Computed values

| compound | symmetry | system | method | remark | result |
|---|---|---|---|---|---|
| Zn(HSeO3)2 | P21/c, monoclinic | - | r2SCAN shifted to the HSE06 gap | - | photon energy hν at the 1 per micron onset of direct absorption 6.16 eV; theoretical offset of the absorption onset above the band gap 0.27 eV; photon energy hν at the 10 per micron onset of direct absorption 6.32 eV; direct absorption coefficient at 589 nm 0.00 per μm; photovoltaic efficiency limit of a 0.5 μm film from direct optical transitions 0.0 % |
| monoclinic Ba2TiO4 | - | O_i | r2SCAN with HSE06 band edges | further charges may be stable | zero-phonon line (ZPL) for electron capture at q = 0 3.17 eV; relaxation energy E_rel (electron capture, initial charge 0) 3.31 eV |
| Zr2Pd9Ga | P4/mmm, tetragonal | - | r2SCAN meta-GGA | - | 4p orbital population per Ga atom (occupied states) 1.9; mean energy of the filled gallium 4p states measured from the Fermi level -3.92 eV |
| TaO2F | Imma | holes | HSE06 + spin-orbit coupling | - | Seebeck coefficient (1e+18 cm⁻³ doping, 600 K) 761 μV K⁻¹; Seebeck coefficient (1e+19 cm⁻³ doping, 600 K) 562 μV K⁻¹; Seebeck coefficient (1e+20 cm⁻³ doping, 600 K) 364 μV K⁻¹; Seebeck coefficient (1e+21 cm⁻³ doping, 600 K) 170 μV K⁻¹ |
| CuAl4O8H3 | P-6m2 | - | r2SCAN meta-GGA | without LO-TO splitting | highest-frequency Γ mode without LO–TO splitting 1984 1/cm |
| Pb5S2SeTe2 | I4mm | +3% biaxial strain in the (110) plane | r2SCAN meta-GGA | - | CBM effective mass 0.58 m_e |
| AgCuNi2F8 | Cmmm, orthorhombic | - | r2SCAN meta-GGA | - | μ0M 0.16 T; spin polarization at the Fermi level 100 % |
| Pm-3m BaZrO3(110) on Fm-3m Rb2Te(110) | - | - | r2SCAN+rVV10 | - | work per unit area to separate the interface into two free surfaces 0.778 J m⁻²; minimum interfacial distance 2.88 angstrom; interface dipole potential 0.627 eV |